{"compound": "MgCd₂ZnSe₄", "space_group": "I4̄", "method": "Boltzmann equation in the hybrid HSE06", "proportion of lattice thermal conductivity due to interband phonon tunnelling at 300 K (Boltzmann transport, HSE06) [%]": 1.40, "ratio of largest to smallest principal lattice thermal conductivity at 300 K from the phonon Boltzmann equation at the HSE06 level": 1.11, "HSE06-BTE phonon thermal conductivity at 300 K, minimised over all directions [W m⁻¹ K⁻¹]": 5.65, "average phonon linewidth-to-frequency ratio at 300 K from the Boltzmann transport equation with HSE06 [%]": 1.20, "κ_l,avg (HSE06, T = 300 K) [W m⁻¹ K⁻¹]": 6.07}